{"compound": "TaCuGa", "space_group": "I4/mmm", "method": "r²SCAN", "colour CIELAB (L*)": 74, "colour CIELAB (a*)": -1, "colour CIELAB (b*)": 2, "colour CIELAB (C*)": 2}